Q: What does r2SCAN0 give for CaZnOS in P6_3mc, hexagonal?
A: The cell volume V (8 atoms) is 137.8 Å³.

Task: estimate the r2SCAN result for Al4SnSiTe2 in I-4, tetragonal.
Answer: cell volume V (16 atoms) 453.3 Å³ and volume per atom 28.33 Å³

Task: estimate the SevenNet-0 (machine-learned potential) result for Ba2AuO2Br in R-3m, rhombohedral.
Answer: cell volume V (hexagonal axes) 507.2 Å³, number of atoms in the cell 18 and volume per atom 28.18 Å³

Q: What does PBE give for Ba7Cr2Al2Ge9 in Fmm2, orthorhombic?
A: The cell volume V is 2359 Å³ and the number of atoms in the cell is 80.

Q: What does r2SCAN+rVV10 give for NaAgHgBr4 in Imma, orthorhombic?
A: The cell volume V is 809.5 Å³ and the number of formula units Z is 4.

Q: What does r2SCAN give for Ca8NiAu2 in C2/m, monoclinic?
A: The cell volume V (22 atoms) is 738.3 Å³.

Task: estimate the SOGGA result for Sc2Co3Ga in P63/mmc.
Answer: cell volume V 162.0 Å³ and number of atoms in the cell 12

Q: What does r2SCAN+SOC give for Ti2GaN in P63/mmc?
A: The cell volume V (Z = 2) is 103.1 Å³ and the volume per atom is 12.89 Å³.

Task: estimate the r2SCAN result for Ta3W4 in R3m, rhombohedral.
Answer: cell volume V (hexagonal axes, Z = 3) 350.8 Å³

Q: What does r2SCAN give for BaSm2PtO5 in P4/mbm, tetragonal?
A: The cell volume V (18 atoms) is 264.2 Å³.

Task: estimate the r2SCAN+rVV10 result for Na3CoAu2Sn3 in P-62m, hexagonal.
Answer: cell volume V (9 atoms) 182.5 Å³

Q: What does r2SCAN give for SrY2Se4 in P2/m, monoclinic?
A: The cell volume V (7 atoms) is 212.9 Å³ and the volume per atom is 30.41 Å³.

Q: What does PBEsol give for V3MoCu4Al4 in I4mm?
A: The cell volume V is 319.2 Å³, the number of atoms in the cell is 24 and the volume per atom is 13.30 Å³.

Q: What does r2SCAN give for ThNi4P2 in P4_2/mnm, tetragonal?
A: The cell volume V is 190.1 Å³ and the number of formula units Z is 2.

Q: What does SCAN give for BaGaGe in P-6m2, hexagonal?
A: The cell volume V is 83.42 Å³, the number of atoms in the cell is 3 and the volume per atom is 27.81 Å³.

Q: What does r2SCAN+rVV10 give for AlTaWO7 in P2_1/c, monoclinic?
A: The cell volume V is 429.2 Å³, the number of atoms in the cell is 40 and the volume per atom is 10.73 Å³.